First-principles data

Crystal, Symmetry, Method, Remark, Magnetic moment per formula unit [μB]
Mn₈V₃FeAl₄, Pm-3m, r2SCAN, doubtful; another spin order may be lower, 20.04